First-principles data

r2SCAN shifted to the HSE06 gap predicts that Na2Ga2GeO6 (C2/m) has a RI (λ = 589 nm, ⊥ ab plane) of 1.71, an index of refraction along a at a wavelength of 589 nm of 1.80 and a refractive index n along [010] at λ = 589 nm of 1.80.